[PBEsol+D3(BJ)] AgGa4AlSe8 [P-42m]: hole eff. mass (directional harmonic avg.) = 0.839 m₀
[LDA] SiF4 [C2/c] (remark: doubtful): hole eff. mass (directional harmonic avg.) = 7.175 m₀
[r²SCAN] Sr4ZnCdPb4O2S12 [P-4] (remark: doubtful): hole eff. mass (directional harmonic avg.) = 0.480 m₀
[r²SCAN] ZnN6 [C2], +1.6% biaxial strain in the (010) plane: hole eff. mass (directional harmonic avg.) = 1.763 m₀, strain-induced change in total energy = 0.237 meV atom⁻¹, ⟨σ∥⟩ (tension positive) = 0.522 GPa
[LDA] RbBeP [P6_3/mmc]: hole eff. mass (directional harmonic avg.) = 0.406 m₀
[r²SCAN] CdPbTeO6 [P312] (remark: doubtful): hole eff. mass (directional harmonic avg.) = 1.424 m₀
[GGA-PBEsol] Y2Se2Te [P-3m1]: hole eff. mass (directional harmonic avg.) = 0.275 m₀, shear modulus (VRH average) = 17.93 GPa, Hill Young's modulus EH = 48.79 GPa, elastic constant C11 = 76.01 GPa, elastic constant C12 = 53.17 GPa
[r²SCAN] AlVO4 [P2/c] (remark: doubtful): hole eff. mass (directional harmonic avg.) = 1.023 m₀
[r2SCAN+SOC] YAgTeSe [Cmm2]: hole eff. mass (directional harmonic avg.) = 0.494 m₀
[WC] Ca2SnSe3 [P-3m1]: hole eff. mass (directional harmonic avg.) = 0.347 m₀
[r2SCAN+D3(BJ)] SO3 [P2_1/c]: hole eff. mass (directional harmonic avg.) = 3.453 m₀, median ħω of optical transitions = 11.61 eV
[mBEEF] ordered BaSe0.75Te0.25 [I4/mmm]: hole eff. mass (directional harmonic avg.) = 0.558 m₀
[LDA] ordered Mg0.6Hg0.4Se [R3m]: hole eff. mass (directional harmonic avg.) = 0.140 m₀
[LDA] TlInB2O6 [R-3]: hole eff. mass (directional harmonic avg.) = 1.414 m₀
[GGA-PBEsol] ordered CdS0.2Se0.8 [I-4]: hole eff. mass (directional harmonic avg.) = 0.159 m₀, highest Γ-point phonon frequency of the simulation cell = 264.5 cm-1
[r²SCAN] Ba4N2FI [R-3m]: hole eff. mass (directional harmonic avg.) = 2.468 m₀